Calculated properties

Calculations on Fe1 K2 O12 Pu3 in C2/m, no. 12 with DFT (r2SCAN) yield a magnetisation of 0.38 T.
With DFT (r2SCAN), we obtain for Ni5 Pt6 W1 in Immm, no. 71 a magnetisation of 0.14 T and a spin polarisation at Fermi level of -26 %.